First-principles data

Sr3SnSe4 (Pmm2), electrons | HSE06 + SOC | thermopower S with 1e+18 carriers/cm³ at 600 K -451 μV K⁻¹ | thermopower S with 1e+19 carriers/cm³ at 600 K -255 μV K⁻¹ | thermopower S with 1e+20 carriers/cm³ at 600 K -81 μV K⁻¹
monoclinic thorium triselenide (P2$_1$/m, monoclinic), negative charge carriers (e⁻) | HSE06 + SOC | thermopower S with 1e+18 carriers/cm³ at 600 K -635 μV K⁻¹ | thermopower S with 1e+19 carriers/cm³ at 600 K -437 μV K⁻¹ | thermopower S with 1e+20 carriers/cm³ at 600 K -245 μV K⁻¹ | thermopower S with 1e+21 carriers/cm³ at 600 K -90 μV K⁻¹
triclinic Bi4 O11 Ta2 (P$\bar{1}$, triclinic), negative charge carriers (e⁻) | r2SCAN + SOC | thermopower S with 1e+18 carriers/cm³ at 600 K -714 μV K⁻¹ | thermopower S with 1e+19 carriers/cm³ at 600 K -516 μV K⁻¹ | thermopower S with 1e+20 carriers/cm³ at 600 K -320 μV K⁻¹ | thermopower S with 1e+21 carriers/cm³ at 600 K -135 μV K⁻¹
rock-salt caesium fluoride (Fm$\bar{3}$m, cubic), negative charge carriers (e⁻) | HSE06 + SOC | thermopower S with 1e+18 carriers/cm³ at 600 K -482 μV K⁻¹ | thermopower S with 1e+19 carriers/cm³ at 600 K -289 μV K⁻¹ | thermopower S with 1e+20 carriers/cm³ at 600 K -139 μV K⁻¹ | thermopower S with 1e+21 carriers/cm³ at 600 K -78 μV K⁻¹
thortveitite-type indium pyrosilicate, negative charge carriers (e⁻) | HSE06 + SOC | thermopower S with 1e+18 carriers/cm³ at 600 K -461 μV K⁻¹ | thermopower S with 1e+19 carriers/cm³ at 600 K -266 μV K⁻¹ | thermopower S with 1e+20 carriers/cm³ at 600 K -102 μV K⁻¹
Li3PrBi2 (P-3m1), electrons | r2SCAN + SOC (remark: The undoped crystal's own electrons and holes change the coefficient by 10 μV/K or more up to 10²¹ per cm³ at 300 K, up to 10²¹ at 600 K and up to 10²¹ at 900 K, and the second set's often at heavier doping and lower temperature too. Those values hang on the overlap, and on giving electrons and holes the same relaxation time. r2SCAN can close a real gap. In the DFT code and without spin-orbit coupling, HSE06 gives these bands no gap) | thermopower S with 1e+18 carriers/cm³ at 600 K -21 μV K⁻¹ | thermopower S with 1e+19 carriers/cm³ at 600 K -22 μV K⁻¹ | thermopower S with 1e+20 carriers/cm³ at 600 K -30 μV K⁻¹ | thermopower S with 1e+21 carriers/cm³ at 600 K -56 μV K⁻¹
tetragonal Ga1 Mg1 N1 (P4/nmm, tetragonal), holes | r2SCAN + SOC (remark: The undoped crystal's own electrons and holes change the coefficient by 10 μV/K or more up to 10²¹ per cm³ at 300 K, up to 10²¹ at 600 K and up to 10²¹ at 900 K, and the second set's often at heavier doping and lower temperature too. Those values, of which some even have their sign reversed, hang on the overlap, and on giving electrons and holes the same relaxation time. r2SCAN can close a real gap) | thermopower S with 1e+18 carriers/cm³ at 600 K -4 μV K⁻¹ | thermopower S with 1e+19 carriers/cm³ at 600 K -4 μV K⁻¹ | thermopower S with 1e+20 carriers/cm³ at 600 K -4 μV K⁻¹ | thermopower S with 1e+21 carriers/cm³ at 600 K -4 μV K⁻¹
rhombohedral Bi2 Ge3 Te6 (R$\bar{3}$m, rhombohedral), holes | r2SCAN + SOC (remark: The undoped crystal's own electrons and holes change the coefficient by 10 μV/K or more up to 10¹⁸ per cm³ at 300 K, up to 10²⁰ at 600 K and up to 10²⁰ at 900 K, and the second set's often at heavier doping and lower temperature too. Those values hang on the gap, and on giving electrons and holes the same relaxation time. r2SCAN usually makes a gap too narrow. HSE06 gives these bands a gap of 0.19 eV) | thermopower S with 1e+18 carriers/cm³ at 600 K 139 μV K⁻¹ | thermopower S with 1e+19 carriers/cm³ at 600 K 198 μV K⁻¹ | thermopower S with 1e+20 carriers/cm³ at 600 K 232 μV K⁻¹